Computed values

Calculations on GaAlAs2 [P3m1] with PW91 yield a unit cell volume of 286.9 Å³ and a number of atoms in the cell of 12.
Calculations on V2GaMn3O8 [P1] with r2SCAN yield a volume of the conventional unit cell of 152.0 Å³ and a number of atoms in the cell of 14.